First-principles data

r2SCAN with hybrid band edges predicts that amorphous Si0.9Zn0.1O1.9 on 4H-SiC (remark: a learned potential made the glass; this method failed a lab check: barrier for electrons) has a conduction band offset (Si0.9Zn0.1O1.9 relative to 4H-SiC) of 2.182 eV.

HSE06+SOC gives the ZnS/Zn0.625Mg0.375S heterojunction, coherently strained to (001)-oriented ZnS a conduction band offset (Zn0.625Mg0.375S relative to ZnS) of 0.0250 eV, a valence band offset (ZnS relative to Zn0.625Mg0.375S) of 0.292 eV, a computed band gap of ZnS of 3.39 eV and a computed band gap of Zn0.625Mg0.375S of 3.70 eV.

r2SCAN gives BiGa4Mg5 [P4/mmm] a D_calc of 4.97 g/cm³.

r2SCAN gives HgNa2F4(010) [C2/m] (thickness t = 8.5 Å) a γ_surf of 0.50 J/m².

PBEsol predicts that Ga2NbZr3C2 [P3m1] has an elastic stiffness c33 of 240.6 GPa, an elastic stiffness c44 of 105.1 GPa, a VRH Poisson's ratio of 0.234, a longitudinal sound speed in the polycrystalline material of 6.311 km/s, a polycrystalline shear wave velocity of 3.721 km/s and a Debye characteristic temperature from elastic data of 488.1 K.

r2SCAN+rVV10 predicts that Ca3Ba3As4P2 [P-62m] has an average on-site harmonic force constant for barium of 89 N/m, an average on-site harmonic force constant for calcium of 59 N/m, an average on-site harmonic force constant for arsenic of 97 N/m and an average on-site harmonic force constant for phosphorus of 84 N/m.

r2SCAN gives double perovskite YSr2SbO6 a stiffness coefficient c11 of 239 GPa, a stiffness coefficient c12 of 113 GPa, a stiffness coefficient c13 of 89.3 GPa, a stiffness coefficient c22 of 238 GPa, a stiffness coefficient c23 of 79.3 GPa and a stiffness coefficient c33 of 266 GPa.

r2SCAN predicts that Li2Ni19Si6O32 [C2/m] has a V/N of 9.1 Å³ per atom.

PBEsol predicts that K2CaSe2 [P-3m1] (+1.6% (10-10) biaxial strain, out-of-plane dimension fixed) (remark: doubtful) has a hole effective mass m_h* harmonically averaged over directions of 2.233 m_e.

r2SCAN gives the complex formed by B incorporated on the Si sublattice and B incorporated on the Si sublattice in disilicon dinitride oxide [Cmc21] (remark: the host may rearrange around B_Si–B_Si(+1); the host may rearrange around B_Si–B_Si(0)) a (0/1+) CTL above the VBM of 0.45 eV.

HSE06 predicts that Ge incorporated on the P sublattice in cadmium diphosphide [I4122] has a (0/1+) CTL above the VBM of 0.16 eV, a (0/1+) CTL below the CBM of 1.21 eV, a (1-/0) CTL above the VBM of 0.35 eV and a (1-/0) CTL below the CBM of 1.02 eV.

r2SCAN gives In8Ag [I4/mmm] an enthalpy of formation of 0.02 eV per atom.

r2SCAN predicts that BeY6I12 [P-1] has a D_calc of 4.54 g/cm³, a ΔE vs. competing phases of 77 meV atom⁻¹ and a cohesive energy of 3.64 eV per atom.

r2SCAN+rVV10 gives C5H13NO [P21/c] an absolute value of the nuclear quadrupole coupling constant of nitrogen of 4.09 MHz and a position of the highest-frequency peak in the nitrogen NQR spectrum of 3.36 MHz.

r2SCAN+rVV10 predicts that SnLa3N2 [Pmmn] has an interband contribution to ε_2 at 0.5 eV of 9.3, an interband contribution to ε_2 at 0.75 eV of 7.5, an interband contribution to ε_2 at 1 eV of 7.1, an interband contribution to ε_2 at 1.25 eV of 4.8, an interband contribution to ε_2 at 1.5 eV of 3.6 and an interband contribution to ε_2 at 2 eV of 9.8.

r2SCAN gives OsLa2O5 [I4/m] an electron occupation of the 2p subshell per oxygen atom of 4.8 and a VBM-referenced center of mass of the occupied O 2p partial DOS of -3.31 eV.

r2SCAN+SOC predicts that Rb4GeSiS6 [Cm] has a spin-orbit-induced spin splitting in the valence band of 0.00 meV and a conduction-electron spin splitting of 0.00 meV.

PET-MAD-S 1.6+D3(BJ) (machine-learned potential) predicts that SrCs2Ge2Se2S2 [C2/m] has a lowest Γ-point phonon frequency excluding acoustic modes (imaginary reported as negative) of 32.79 cm⁻¹.

HSE06+D3 gives a sheet of Li2TeCl6 [P-31m] (1 layer) a CBM depth below vacuum of 4.02 eV.

r2SCAN with HSE06 band edges predicts that the BeTe(110)/Rh2Si interface (remark: this method failed a lab check: a barrier's change between two contacts on one III–V crystal; this method failed a lab check: a barrier's change between two nitrides or other such compounds on Si or Ge) has a φ_Bn of 1.92 eV and a φ_Bp of 0.489 eV.

LDA gives PtCa3Sr [Pm-3m] a V/N of 34.5 Å³ per atom.

PBEsol predicts that RuNi2Ta [Cmcm] has a V/N of 12.7 Å³ per atom.

HSE06 gives LiCl3 [R-3m] a D_calc of 2.017 g/cm³, an avg. NN distance r_NN of 2.342 Å, a lattice constant a of 3.903 Å and an avg. NN distance at the Li site (6 neighbors) of 2.589 Å.

r2SCAN gives Sn6Fe6Sc [P6/mmm] a real permittivity ε′ at 633 nm of 5.0 and an imaginary part of the dielectric function at 633 nm of 24.